MoO3 (space group No. 8); r²SCAN+D4; density 3.73 g/cm³; energy relative to the most stable decomposition products 110 meV per atom [experiment: MoO3 (rhombic, Pnma): density 4.7 g/cm³]
La3Rh3B2 (space group No. 189), no spin; DFT (r2SCAN); density 7.48 g/cm³; cohesive energy 5.61 eV per atom; DOS at EF 0.58 per eV per atom
Al3N2P (space group No. 156); DFT (PBEsol); density 2.936 g/cm³; mean nearest-neighbour distance 1.968 Å; unit-cell edge length a 3.294 Å; cell length c 8.424 Å; mean first-shell distance at the Al site 1.960 Å
La2YbScO6 (space group No. 14); DFT (r2SCAN); density 7.00 g/cm³; energy relative to the most stable decomposition products 8 meV per atom; cohesive energy 6.79 eV per atom
Cs2AgReCl6 (space group Fm-3m); DFT (r2SCAN); density 4.68 g/cm³; energy relative to the most stable decomposition products 151 meV per atom; cohesive energy 3.29 eV per atom
Sr2MnRuO6 (space group No. 123); DFT (r2SCAN); density 6.03 g/cm³; energy relative to the most stable decomposition products 28 meV per atom; cohesive energy 5.33 eV per atom; DOS at EF 0.15 per eV per atom
K3CoO4 (space group No. 121); r²SCAN+U; density 2.77 g/cm³; energy relative to the most stable decomposition products 102 meV per atom
M-fergusonite LuNbO4; DFT (PBE); density 7.53 g/cm³; energy relative to the most stable decomposition products -80 meV per atom; cohesive energy 7.06 eV per atom